Computed values

formula, space group, theory, closest Al–N contact distance [angstrom], closest In–N contact distance [angstrom]
InAlN2, I-42d, r2SCAN meta-GGA, 1.90, 2.16